DFT results

Na<sub>2</sub>Ni<sub>2</sub>TiS<sub>4</sub> (C2/m); r2SCAN; magnetic polarization J: 0.13 T; spin polarization at the Fermi level: -53 %
MnCoB (Fmmm); r2SCAN; magnetic polarization J: 0.80 T; spin polarization at the Fermi level: 52 %